Ga₄AgSc (Immm, no. 71) by r2SCAN => 3d-projected electron count per Sc site in the occupied bands 2.0, occupied Sc 3d band centre relative to E_F -1.84 eV, 4d-projected electron count per Ag site in the occupied bands 9.8, occupied Ag 4d band centre relative to E_F -5.11 eV, 4s-projected electron count per Ga site in the occupied bands 1.1, occupied Ga 4s band centre relative to E_F -6.49 eV
LiBaCrF6 (P21/c) by r²SCAN+U => 5p-projected electron count per Ba site in the occupied bands 6.0, VBM-referenced center of mass of the occupied Ba 5p partial DOS -10.59 eV, 3d-projected electron count per Cr site in the occupied bands 3.9, VBM-referenced center of mass of the occupied Cr 3d partial DOS -2.04 eV, 2p-projected electron count per F site in the occupied bands 5.7, VBM-referenced center of mass of the occupied F 2p partial DOS -3.59 eV
Co₂O₃F (Cmcm, no. 63) by r²SCAN+U => 3d-projected electron count per Co site in the occupied bands 7.0, occupied Co 3d band centre relative to E_F -3.51 eV, 2p-projected electron count per O site in the occupied bands 4.9, occupied O 2p band centre relative to E_F -3.54 eV, 2p-projected electron count per F site in the occupied bands 5.6, occupied F 2p band centre relative to E_F -4.86 eV
Ni₈HfMg₃ (R3m, no. 160) by r2SCAN => 5d-projected electron count per Hf site in the occupied bands 3.4, occupied Hf 5d band centre relative to E_F -2.75 eV, 3d-projected electron count per Ni site in the occupied bands 8.9, occupied Ni 3d band centre relative to E_F -1.97 eV